Computed values

Formula; Symmetry; System; Functional; Remark; Total energy with respect to the Amm2-ordered phase [meV/atom]
Mg2ZnAl; P2_1/m; P21/m order with 0% unlike pairs; MACE-MPA-0 (machine-learned potential); -; 7.894
Cd2Hg2SeTe3; P1; -; revPBE0; doubtful: it includes the strain energy of another functional's geometry; 3.967